Simulation summary

titanium(III) phosphide (TiP) (P6₃/mmc, No. 194) | r²SCAN | heat of formation -1.31 eV atom⁻¹; vs experimental value: formation enthalpy -283 kJ/mol (hexagonal, 298 K)
Sc₄NiIr₃ (I4/mmm, No. 139) | r²SCAN | heat of formation -0.97 eV atom⁻¹
Ca₅Pb₄Al (P4/mmm, No. 123) | LDA (remark: doubtful: it includes the strain energy of another functional's geometry) | heat of formation -0.54 eV atom⁻¹
K₂SeSO₈ (P1, No. 1) | HSE (remark: doubtful: it relaxed to a cell whose proportions differ from the given one's by over 8%) | heat of formation -1.22 eV atom⁻¹
V₃PtN (Pm3̄m, No. 221) | rVV10 | heat of formation -0.78 eV atom⁻¹
AgCu2AsTe3S (Cm) | MACE-MPA-0 (machine-learned potential) | heat of formation -0.08 eV atom⁻¹
SrMn₂PtTe₆ (C2/m, No. 12) | r²SCAN | heat of formation -0.72 eV atom⁻¹
Sn2Zn2TeSSe2 (P3m1) | r²SCAN (remark: doubtful: it includes the strain energy of another functional's geometry) | heat of formation -0.43 eV atom⁻¹
CaAg₄P₂ (R3̄m, No. 166) | HSE | heat of formation -0.30 eV atom⁻¹
V₆CN (P1̄, No. 2) | GGA-PBEsol | heat of formation -0.57 eV atom⁻¹
Ce₅Tl₃ (I4/mcm, No. 140) | r²SCAN | heat of formation -0.36 eV atom⁻¹
NiVF₄ (P2/c, No. 13) | r²SCAN+U | heat of formation -2.65 eV atom⁻¹
Na₃Tm₂ScSe₆ (C2/m, No. 12) | r²SCAN | heat of formation -1.94 eV atom⁻¹
RbNaGe2As2 (P3m1) | r²SCAN+rVV10 | heat of formation -0.36 eV atom⁻¹
WRu5 (P-62m) | MACE-MPA-0 (machine-learned potential) | heat of formation -0.03 eV atom⁻¹
MnLi4Au (Cmmm) | HSE (remark: not the ground state; doubtful: it includes the strain energy of another functional's geometry) | heat of formation -0.17 eV atom⁻¹